DFT results

crystal	space group	case	theory	result
Zr-Nb-Fe compound ZrNbFe$_4$	F$\bar{4}$3m	double counting: fixed, bands: r2scan, kelvin: 600	r²SCAN+DMFT at 600 K with a fixed double counting	magnetic-ion contribution to the states at the poorer edge of the DMFT gap (0 if there is no gap or a wide band sets it) 0.00 %
Ac(CN2)Br	P21/m	-	r²SCAN + SOC	energy separation of the spin-split valence bands 0.00 meV; VB spin-splitting coefficient α 0.00 eV Å; spin splitting Δ$_{CB}$ 0.00 meV; spin-splitting coefficient α$_{CB}$ 0.00 eV Å
Mn-Ga-Al compound MnGaAl	P4/nmm	-	DFT-r2SCAN	density ρ 5.64 g/cc; energy above the convex hull of competing phases 51 meV/atom; E$_{coh}$ per atom 3.40 eV atom⁻¹; DOS(E$_F$) 0.35 per eV per atom
Ag$_2$HfAs$_2$O$_6$	C2/m	-	DFT-r2SCAN	As 4p PDOS per atom integrated over occupied states 1.7; occupied As 4p band centre relative to the VBM -4.97 eV; O 2p PDOS per atom integrated over occupied states 5.0; occupied O 2p band centre relative to the VBM -3.36 eV